* Ba4Sr3Zn (space group P4/mmm): r²SCAN log-log slope of magnetic moment versus volume 0.01, B 12.1 GPa
* Y2C (space group P-3m1): r²SCAN+rVV10 log-log slope of magnetic moment versus volume 0.96, B 62.1 GPa
* ZrTi5 (space group C2/c): r²SCAN ħω_p 2.36 eV, root-mean-square Fermi velocity 2.20 ×10⁵ m/s, bulk resistivity × electron mean free path 21.5 ×10⁻¹⁶ Ω m², minimum plasma frequency 2.29 eV, maximum plasma frequency 2.48 eV, product of resistivity and electron mean free path along the most favourable axis 20.3 ×10⁻¹⁶ Ω m²
* seligmannite (PbCuAsS3): vdW-DF-cx E_f -0.34 eV atom⁻¹
* YTaFe2 (space group P4/mmm): r²SCAN saturation magnetisation μ_0M_s 0.60 T, electron spin polarisation at εF -34 %
* K2InScS4 (space group P-3m1): PBEsol minimum optical phonon frequency ω_min at the Γ point (imaginary modes negative) 49.85 cm^-1, one-third of the trace of the high-frequency dielectric tensor 5.701, long-wavelength index of refraction (isotropic average) 2.388, Δn (ne − no) -0.375
* Sn2Ge9Si (space group Cm), Sb atom occupying a Sn lattice site (Sb_Sn) (next to 4 Ge), 1-in-4 replacement: SevenNet-l3i5 (machine-learned potential) ΔE_sub 0.32 eV
* Mo5Al (space group C2/m): r²SCAN unscreened Drude plasma energy 3.71 eV, smallest eigenvalue of the unscreened plasma frequency tensor 3.51 eV, position of the lowest plasmon resonance 23.35 eV, absorptance averaged over the solar spectrum in the opaque limit 37 %, luminous transmittance of a 10 nm thick film 13 %, spectral width of the indefinite-permittivity range 0.00 eV
* CdZn4Te4S (space group Imm2): r²SCAN (remark: signs depend on the cell's orientation) d31 coefficient for second-harmonic generation -45.4 pm/V, d32 coefficient for second-harmonic generation 41.4 pm/V, d33 coefficient for second-harmonic generation -0.03 pm/V
* CsBiSeS (space group Cm): r²SCAN mean Se–neighbor distance (3 nearest neighbors) 2.974 Å, mean S–neighbor distance (3 nearest neighbors) 2.875 Å
* La2RhPt7P (space group Amm2): r²SCAN La 5d partial density of states at the Fermi level per eV per La atom 0.25, La 4f partial density of states at the Fermi level per eV per La atom 0.040, Rh 4d partial density of states at the Fermi level per eV per Rh atom 0.33, Pt 5d partial density of states at the Fermi level per eV per Pt atom 0.36, P 3p partial density of states at the Fermi level per eV per P atom 0.25
* Sr3Mg3Hg8 (space group Immm): r²SCAN E_f -0.43 eV atom⁻¹